Simulation summary

crystal & symmetry & case & functional & magnetic-ion PDOS normalized to the total DOS at the poorer DMFT gap edge (0 when the gap is absent or determined by a wide band) [%] & electronic heat capacity coefficient by DMFT [mJ/(mol K²)] \\
\hline
Ru3Sr2O9 & I23 & double counting: following, bands: pbesol, kelvin: 600 & PBEsol+DMFT at 600 K & 0.00 & 35 \\
GaVTi2 & P-6m2 & - & PBEsol+DMFT at 600 K with a fixed double counting & 0.00 & 5.6 \\